Simulation summary

Within AM05, IrNiPb4 (P4/mmm) is found to have a cell volume (6 atoms) of 139.9 Å³.
NbO2 (I4_1/amd) was studied in PET-OMat-S (machine-learned potential), where its conventional cell volume (Z = 4) equals 148.4 Å³ and its volume per atom equals 12.37 Å³.
Within MACE-MPA-0 (machine-learned potential), MgZn3O4 (Amm2) is found to have a cell volume V of 206.8 Å³ and a number of formula units Z of 2.
Within PBE+U, Gd2LaRu8C6 (Fmmm) is found to have a cell volume (Z = 4) of 897.6 Å³.
Ca4TeSe3 (R-3m) was studied in optB88-vdW, where its volume of the conventional unit cell (hexagonal axes) equals 663.9 Å³ and its number of atoms in the cell equals 24.
Within r2SCAN, spinel Sn3N4 is found to have a cell volume (56 atoms) of 738.1 Å³.
Gd2CHF (P3m1) was studied in r2SCAN, where its unit cell volume (Z = 1) equals 75.45 Å³.
Within PBEsol, LiAgP2Te6 (C2) is found to have a volume of the conventional unit cell (20 atoms) of 555.0 Å³.
Within BEEF-vdW, Sr2Au2Sn (C2/m) is found to have a conventional cell volume of 290.8 Å³, a number of atoms in the cell of 10 and a volume per atom of 29.08 Å³.
Within SevenNet-0 (machine-learned potential), Ru2CoNiSi4 (Cmmm) is found to have a unit-cell volume of 192.6 Å³ and a number of atoms in the cell of 16.
Within r2SCAN, Sc4Co2Cd2In3 (P2/m) is found to have a cell volume V (Z = 1) of 223.5 Å³ and a volume per atom of 20.32 Å³.
Within r2SCAN, MgHgTe2 (P-4m2) is found to have a unit cell volume of 138.5 Å³ and a number of atoms in the cell of 4.
Within r2SCAN, Sc4Ge2O4Te (I4/mmm) is found to have a unit cell volume of 349.8 Å³ and a number of formula units Z of 2.
Within r²SCAN+rVV10, YbBrCl (Pnma) is found to have a unit cell volume (Z = 4) of 284.3 Å³.
Ba2BiInSe5 (Cmc2_1) was studied in BLYP, where its unit cell volume equals 1220 Å³, its number of atoms in the cell equals 36 and its volume per atom equals 33.90 Å³.
CaY2O4 (Fd-3m) was studied in r2SCAN, where its conventional cell volume (Z = 8) equals 884.9 Å³.
In2GaTe2Se (I4mm) was studied in SevenNet-0 (machine-learned potential), where its volume of the unit cell equals 345.1 Å³ and its number of formula units Z equals 2.
Within PET-OMAD-S (machine-learned potential), Li2TlGaSe4 (Ama2) is found to have a unit cell volume of 793.2 Å³ and a number of formula units Z of 4.
AlAs was studied in LDA, where its unit-cell volume (Z = 4) equals 179.9 Å³.
TaV2In (Fm-3m) was studied in r2SCAN, where its unit cell volume equals 269.6 Å³ and its number of formula units Z equals 4.
Heusler Fe2TiGe was studied in r²SCAN+rVV10, where its conventional cell volume (Z = 4) equals 187.2 Å³.
TiSiC2 (P6_3mc) was studied in PBEsol, where its unit cell volume equals 92.66 Å³ and its number of formula units Z equals 2.
Within r²SCAN+U, Mn4O7 (R-3) is found to have a conventional cell volume (hexagonal axes, Z = 6) of 713.5 Å³.
BaCaMg4P4 (Cmme) was studied in PET-MAD-S 1.6 (machine-learned potential), where its cell volume V (40 atoms) equals 913.4 Å³ and its volume per atom equals 22.84 Å³.
Within r2SCAN, K2Sr(O2)2 (I-42d) is found to have a unit cell volume (Z = 4) of 506.8 Å³.
Within PBEsol, PtPdSi2 (Pmc2_1) is found to have a unit cell volume of 117.7 Å³ and a number of formula units Z of 2.
Ca2BiS (R-3m) was studied in r²SCAN+SOC, where its unit cell volume (hexagonal axes) equals 334.3 Å³ and its number of formula units Z equals 3.
NbNiB2 (Pnma) was studied in r2SCAN, where its cell volume V equals 153.0 Å³ and its number of formula units Z equals 4.
Within SevenNet-l3i5 (machine-learned potential), Sr2CaMgO4 (I-4m2) is found to have a cell volume V (Z = 2) of 239.1 Å³.
Within PBEsol, InNi5 (P-62m) is found to have a unit cell volume of 70.92 Å³, a number of formula units Z of 1 and a volume per atom of 11.82 Å³.
Within AM05, Rb3Nb2AsSe11 (Cc) is found to have a unit cell volume (68 atoms) of 2080 Å³.
Within r2SCAN, Sc2CS (R-3m) is found to have a unit cell volume (hexagonal axes) of 183.1 Å³ and a number of atoms in the cell of 12.